Calculated properties

formula	space group	theory	remark	result
1T-chromium ditelluride	-	HSE06+D3	D3 may have made this false	unit cell volume 71.58 Å³; number of formula units Z 1
Fe3 Te1	P4/nmm	DFT (r2SCAN)	-	unit cell volume 147.8 Å³; number of formula units Z 2; volume per atom 18.47 Å³
Al2 Ga1 In1 N4	P2/m	DFT (PBEsol)	-	cell volume 77.48 Å³; number of atoms in the cell 8
Mg1 S14 Sc6 Si2	P3	DFT (r2SCAN)	-	cell volume V (Z = 1) 433.1 Å³